DFT results

crystal & space group & system & functional & mean atomic volume [A^3/atom] \\
\hline
SrCoIn4 & Cmcm & - & r2SCAN & 24.0 \\
CsKAg2O4 & #5 & - & HSE06 & 23.5 \\
W2TiMoTe8 & P3m1 & -0.8% uniaxial strain along [1-100] & rev-vdW-DF2 & 25.7 \\
KBa4Ti5O14F & #123 & - & r2SCAN & 12.7 \\
TlRbHgTe & F-43m & - & SCAN & 35.5 \\
Nd2Zr2O5S2 & #139 & - & r2SCAN & 17.5 \\
YSc3Ir4 & #123 & - & r2SCAN & 17.4 \\
BaPt2Bi2 & #139 & - & r2SCAN+rVV10 & 26.1 \\